Simulation summary

| Crystal | Symmetry | Case | Method | Remark | Result |
|---|---|---|---|---|---|
| orthorhombic yttrium ruthenium nitride (Y3RuN) | Cmcm | - | r2SCAN meta-GGA | metallic, and in good metals electrons carry most of the heat | bulk over shear modulus 2.47; longitudinal sound speed 4.98 km/s; transverse sound speed 2.55 km/s; mean sound speed 2.86 km/s; Debye temperature 313 K; minimum lattice thermal conductivity 0.76 W/(m K) |
| tetragonal FeCuCa2O3Se | P4/nmm | (100) face, 5.7 Å film | DFT (PBEsol) | - | density of states within about 0.2 eV of the Fermi level 0.321 states/eV per atom; largest spin moment on one atom 3.348 μB |
| SrCrF4 | I4/mcm | - | r2SCAN+U | - | mean Bader basin volume (Sr) 16.0 Å³; mean Bader basin volume (Cr) 12.3 Å³; mean Bader basin volume (F) 14.8 Å³ |
| monoclinic lithium sulfide (LiS8) | C2 | - | r2SCAN meta-GGA | - | density of states within about 0.2 eV of the Fermi level 0.284 states/eV per atom |
| tetragonal Mg-Rh-Pt compound Mg5Rh4Pt | P4/mmm | - | r2SCAN meta-GGA | - | plasma frequency 6.04 eV; rms Fermi velocity 7.38 ×10⁵ m/s; resistivity times mean free path 10.2 ×10⁻¹⁶ Ω m²; lowest plasma frequency 4.80 eV; highest plasma frequency 6.57 eV; resistivity times mean free path along best axis 8.39 ×10⁻¹⁶ Ω m² |
| monoclinic Y6TeSe3S2 | C2/m | - | r2SCAN meta-GGA | - | field gradient Vzz (Te) 4.55 ×10²¹ V/m²; field gradient's asymmetry (Te) 0.14; field gradient Vzz (S) -0.65 ×10²¹ V/m²; field gradient's asymmetry (S) 0.20; quadrupole coupling size (S) 1.09 MHz; highest NQR line (S) 0.548 MHz |
| vanadium dioxide(R) | - | +3% uniaxial strain along [110], other dimensions held | MACE-MPA-0 (machine-learned potential) | - | energy relative to the unstrained cell 9.778 meV/atom; uniaxial stress, positive in tension 9.052 GPa |
| rhombohedral strontium bismuth hafnium oxide (SrBi2HfO6) | R3 | - | r2SCAN meta-GGA | elastically unstable | elastic constant (C15) -21.7 GPa |
| tetragonal gadolinium iron germanide (GdFe2Ge2) | I4/mmm | - | r2SCAN meta-GGA | - | electrons per atom (filled shells, Ge 4s) 1.4; band centre from the Fermi level (filled shells, Ge 4s) -9.32 eV; electrons per atom (filled shells, Ge 4p) 3.2; band centre from the Fermi level (filled shells, Ge 4p) -3.30 eV |
| monoclinic Ba6As2PN | P21/c | - | r2SCAN+rVV10 | - | shear modulus 13.2 GPa; Young's modulus 35.2 GPa; Poisson ratio 0.33; density 4.84 g/cm³; hydrostatic bulk modulus 34.8 GPa; universal anisotropy index 0.63 |
| tetragonal scandium chromium iridium boride (Sc2CrIr5B2) | P4/mbm | - | r2SCAN meta-GGA | - | electrons per atom (filled shells, Sc 3d) 1.8; band centre from the Fermi level (filled shells, Sc 3d) -3.28 eV; electrons per atom (filled shells, Cr 3d) 4.9; band centre from the Fermi level (filled shells, Cr 3d) -2.36 eV; electrons per atom (filled shells, Ir 5d) 7.9; band centre from the Fermi level (filled shells, Ir 5d) -3.84 eV |
| orthorhombic Fe-Rh compound Fe3Rh | Immm | - | r2SCAN meta-GGA | - | energy of formation -0.15 eV per atom |
| tetragonal Ru-Rh-Al compound Ru2RhAl3 | P4/mmm | Mn_Rh, 1 in 4 | r2SCAN meta-GGA | - | substitution energy 1.43 eV |
| LaZn7 | Immm | - | r2SCAN meta-GGA | - | states at the Fermi level 0.34 per eV per atom |
| rhombohedral SnGeO3 | R-3 | positive charge carriers (holes) | HSE06 with spin–orbit coupling | - | Seebeck coefficient at 300 K (doping 1e+18 per cm³) 404 μV/K; Seebeck coefficient at 300 K (doping 1e+19 per cm³) 214 μV/K; Seebeck coefficient at 300 K (doping 1e+20 per cm³) 70 μV/K |
| orthorhombic calcium palladium oxide (Ca2PdO3) | Immm | - | r2SCAN with spin–orbit coupling | - | valence spin splitting 0.00 meV; valence spin splitting coefficient α 0.00 eV Å; conduction spin splitting 0.00 meV; conduction spin splitting coefficient α 0.00 eV Å |